K4CrO4(NO3)2 in P2_1/c, no. 14 was studied in r²SCAN, where its electric field gradient Vzz at Cr equals -0.86 ×10²¹ V/m², its EFG asymmetry (Cr) equals 0.35, its magnitude of e²qQ/h at the Cr site equals 3.14 MHz and its highest Cr NQR frequency equals 1.60 MHz. Within r²SCAN, Mg5Rh2Au in Pbam, no. 55 is found to have an electric field gradient Vzz at Rh of 1.33 ×10²¹ V/m². Within r²SCAN, V2CAs in P63/mmc is found to have an electric field gradient Vzz at As of -9.68 ×10²¹ V/m², an EFG asymmetry (As) of 0.00, a magnitude of e²qQ/h at the As site of 72.8 MHz and a highest As NQR frequency of 36.4 MHz. Within r²SCAN, Ba5Pd2Zn5 in C2/m, no. 12 is found to have an electric field gradient Vzz at Pd of 5.95 ×10²¹ V/m², an EFG asymmetry (Pd) of 0.32, a magnitude of e²qQ/h at the Pd site of 94.9 MHz and a highest Pd NQR frequency of 27.9 MHz. Within r²SCAN, CaYPdGa in Amm2 is found to have an electric field gradient Vzz at Ca of -0.45 ×10²¹ V/m², an EFG asymmetry (Ca) of 0.22, a magnitude of e²qQ/h at the Ca site of 0.445 MHz, a highest Ca NQR frequency of 0.095 MHz, an electric field gradient Vzz at Y of -1.53 ×10²¹ V/m² and an EFG asymmetry (Y) of 0.14. RbHgPuS3 in Cmcm, no. 63 was studied in r²SCAN+rVV10, where its electric field gradient Vzz at Rb equals 1.56 ×10²¹ V/m², its magnitude of e²qQ/h at the Rb site equals 5.03 MHz and its highest Rb NQR frequency equals 2.52 MHz. Within r²SCAN+rVV10, PbInCl3 in R-3, no. 148 is found to have an electric field gradient Vzz at Cl of 4.42 ×10²¹ V/m², an EFG asymmetry (Cl) of 0.81, a magnitude of e²qQ/h at the Cl site of 8.74 MHz and a highest Cl NQR frequency of 4.83 MHz. Within r²SCAN, TiNb2Ir3 in Cmmm is found to have an electric field gradient Vzz at Ti of 0.47 ×10²¹ V/m², an EFG asymmetry (Ti) of 0.58, a magnitude of e²qQ/h at the Ti site of 2.83 MHz and a highest Ti NQR frequency of 0.585 MHz. Cr3C2 in R-3c was studied in r²SCAN, where its electric field gradient Vzz at Cr equals -3.95 ×10²¹ V/m², its EFG asymmetry (Cr) equals 0.82, its magnitude of e²qQ/h at the Cr site equals 14.3 MHz, its highest Cr NQR frequency equals 7.93 MHz, its electric field gradient Vzz at C equals -0.68 ×10²¹ V/m² and its EFG asymmetry (C) equals 0.68. La2Au3Ge in Pmm2, no. 25 was studied in r²SCAN, where its electric field gradient Vzz at Ge equals 3.84 ×10²¹ V/m², its EFG asymmetry (Ge) equals 0.61, its magnitude of e²qQ/h at the Ge site equals 18.2 MHz and its highest Ge NQR frequency equals 2.94 MHz. Within r²SCAN, Pt5GeSi in P4/mmm, no. 123 is found to have an electric field gradient Vzz at Ge of 2.08 ×10²¹ V/m², an EFG asymmetry (Ge) of 0.00, a magnitude of e²qQ/h at the Ge site of 9.85 MHz, a highest Ge NQR frequency of 1.64 MHz and an EFG asymmetry (Si) of 0.00. TlCrSnBr6 in P312, no. 149 was studied in r²SCAN+U+rVV10, where its electric field gradient Vzz at Sn equals 2.82 ×10²¹ V/m², its EFG asymmetry (Sn) equals 0.03, its electric field gradient Vzz at Br equals -21.9 ×10²¹ V/m², its EFG asymmetry (Br) equals 0.95, its magnitude of e²qQ/h at the Br site equals 164 MHz and its highest Br NQR frequency equals 93.4 MHz.